DFT results

- Ta7Ga (P4/mmm, No. 123): DFT-r2SCAN volume per atom 17.6 Å³ per atom
- LuSbO4 (P21/c, No. 14): DFT-r2SCAN calculated direct gap Eg^dir 3.19 eV
- Tl2Mn3Cl8 (R-3m): r²SCAN+U+rVV10 (remark: the magnetic order is undecided) net magnetic moment μ 0.00 μB per atom
- MgPb3O4 (P4mm, No. 99), neutral lead-site vacancy (site 1 of 3), 32-atom cell, from the pure elements: SevenNet-0 (machine-learned potential) (remark: doubtful: it includes the strain energy of another functional's geometry) energy of formation 3.41 eV